DFT results

DFT-r2SCAN run on Ga2Co3Mn3 in Pmmm finished: unit cell volume (Z = 1) = 101.8 Å³
DFT-r2SCAN run on Zn2Y4O in C2/m finished: unit cell volume = 305.3 Å³, number of formula units Z = 2
MACE-MPA-0 (machine-learned potential) run on PtCuMo6 in Pm-3 finished: unit cell volume (Z = 1) = 123.6 Å³
DFT-HSE06 run on Rh2YMgSi2 in P-3m1 finished: unit cell volume = 99.91 Å³, number of atoms in the cell = 6
optB88-vdW run on Ni2Sn in Fd-3m finished: unit cell volume (Z = 8) = 344.4 Å³
DFT-PBE run on Sn11AlV12Dy2 in P-6m2 finished: unit cell volume (26 atoms) = 482.0 Å³, volume per atom = 18.54 Å³
DFT-r2SCAN run on BiHgLi5 in R3m finished: unit cell volume (hexagonal axes, Z = 3) = 386.0 Å³
PET-OMAD-S (machine-learned potential) run on beta-TaNO in P21/c finished: unit cell volume (Z = 4) = 126.9 Å³
DFT-HSE06 run on In4Cs4As3P in P1 finished: unit cell volume (12 atoms) = 424.6 Å³
revTPSS run on CdPd3 in Pm-3m finished: unit cell volume (4 atoms) = 62.14 Å³
PET-OMAD-S (machine-learned potential) run on Zn4Hg2Cd2P4BrCl3 in Fmm2 finished: unit cell volume = 1578 Å³, number of formula units Z = 4
DFT-PBEsol run on cubic ZrBaO3 finished: unit cell volume (5 atoms) = 73.06 Å³
DFT-r2SCAN run on GaBa in C2/m finished: unit cell volume (8 atoms) = 314.4 Å³, volume per atom = 39.29 Å³
PET-OMat-S (machine-learned potential) run on BiSc2S4 in C2/m finished: unit cell volume (Z = 2) = 342.8 Å³
DFT-r2SCAN run on Sn2Ti in Fddd finished: unit cell volume = 1076 Å³, number of formula units Z = 16, volume per atom = 22.42 Å³
DFT-r2SCAN run on TiRuO3 in R3c finished: unit cell volume (hexagonal axes, 30 atoms) = 308.2 Å³